SrCa3Hf4O12 in Pm, monoclinic, holes by r2SCAN+SOC => highest power factor over relaxation time (300 K) 11 ×10¹⁰ W/(m K² s), highest power factor over relaxation time (600 K) 20 ×10¹⁰ W/(m K² s), highest power factor over relaxation time (900 K) 24 ×10¹⁰ W/(m K² s)
Ra2PdO4 in I4/mmm, tetragonal by r2SCAN meta-GGA => states at the Fermi level 0.52 per eV per atom
Na4ThNp3S8 in R-3m, rhombohedral by r2SCAN meta-GGA => resistivity times mean free path along worst axis 84.4 ×10⁻¹⁶ Ω m², spin polarisation of current 99 %
CaNbO2N in Pmc2_1, orthorhombic by r2SCAN meta-GGA => highest polar longitudinal frequency 984 cm-1
NaInOS in Pmc21 by r2SCAN meta-GGA => energy above hull 82 meV/atom, cohesive energy 3.73 eV/atom, density 3.63 g/cm³
C13H17BCl2N2 in Cc, monoclinic by r2SCAN+rVV10 => hole mass (along b) 3.5 m_e, hole mass (at 9° from c) 24 m_e
K5H4F in C2/m, monoclinic by HSE06 hybrid DFT => lowest optical phonon at the zone centre (negative if imaginary) 77.31 cm⁻¹
Ni3PtSi4 in P2_1/m, monoclinic, dilute Y impurity by r2SCAN meta-GGA (remark: it replaces Si) => heat of solution at saturation 3.20 eV, change of volume 12.8 Å³ per solute atom
SnSi4C5 in I-4, tetragonal by mBJ => hole mass (harmonic mean over directions) 0.518 m_e
Sr2CeNpS6 in P2_1/c, monoclinic by r2SCAN+rVV10 => energy above hull 45 meV/atom, cohesive energy 5.30 eV/atom, density 4.71 g/cm³, formation energy with spin-orbit coupling -2.140 eV/atom
FeSbS in P21/c, (11-1) surface, no spin by r2SCAN meta-GGA => surface energy 1.15 J/m²
MnO(OH) in Pnma by r2SCAN+U => rms displacement along one axis at 0 K (Mn) 0.039 Å, rms displacement along one axis at 0 K (O) 0.055 Å, rms displacement along one axis at 0 K (H) 0.121 Å
La3Al2Sn2 in Immm, orthorhombic by r2SCAN meta-GGA => log moment slope with log volume -0.40, hydrostatic bulk modulus 59.1 GPa
MgBi2 in C2/m by r2SCAN+rVV10 => mean Bader basin volume (Mg) 8.4 Å³, mean Bader basin volume (Bi) 39.8 Å³
Sr3Pd2Sn4 in C2/m, monoclinic by r2SCAN meta-GGA => resistivity times mean free path along worst axis 61.0 ×10⁻¹⁶ Ω m²
Ba6Cu2N in P2_1/c, monoclinic by r2SCAN meta-GGA => electrons per atom (filled shells, Ba 5p) 6.0, band centre from the Fermi level (filled shells, Ba 5p) -14.26 eV, electrons per atom (filled shells, Cu 3d) 9.9, band centre from the Fermi level (filled shells, Cu 3d) -2.65 eV, electrons per atom (filled shells, N 2p) 4.8, band centre from the Fermi level (filled shells, N 2p) -2.07 eV